Compound; Space group; System; Functional; Remark; Result; expt.
Hf2V2O8(SO4); Cc; -; r²SCAN; -; "m_h* along c 2.1 mₑ; m_h* (∥ b) 4.3 mₑ"; -
perovskite sodium trifluoromanganate; -; -; r²SCAN+U; -; "average on-site force constant of Na 50 N/m; average on-site force constant of Mn 176 N/m; average on-site force constant of F 83 N/m"; -
monoclinic C8H10N4OS2; P21; -; r²SCAN+rVV10; -; theoretical band-gap energy 1.53 eV; -
hexagonal Mn6ErGe6; P6/mmm; -; r²SCAN; -; "PDOS(E_F) of erbium 5d orbitals per eV per atom of Er 0.23; PDOS(E_F) of manganese 3d orbitals per eV per atom of Mn 0.36; PDOS(E_F) of germanium 4s orbitals per eV per atom of Ge 0.007; PDOS(E_F) of germanium 4p orbitals per eV per atom of Ge 0.094"; -
monoclinic Au2MnMgO6; C2/c; -; r²SCAN+U; -; "formation energy relative to the convex hull 166 meV per atom; density 8.06 g/cc; formation energy with SOC -1.165 eV per atom"; -
zincospiroffite (Zn2Te3O8); -; Te_Zn defect; r²SCAN with HSE06 band edges; further charges may be stable; "ZPL (h⁺ capture at q = -2) 2.68 eV; lattice relaxation energy for hole capture by the -2 charge state 0.75 eV; average phonon energy for hole capture in charge state -2 49 meV; S (Huang–Rhys, lower bound) for h⁺ capture at q = -2 15.3; crossing-point barrier for nonradiative multiphonon hole capture by the center in charge state -2 1.25 eV; photoluminescence peak energy for radiative recombination of a valence-band hole with the defect in charge state -2 1.93 eV"; -
tetragonal Cu2CaF12; P-4m2; -; r²SCAN+rVV10; -; electron band mass 0.96 mₑ; -
orthorhombic bismuth orthovanadate; Pbcn; -; r²SCAN; -; bulk elastic modulus 89 GPa; BiVO4 (C2/c): bulk modulus 150 GPa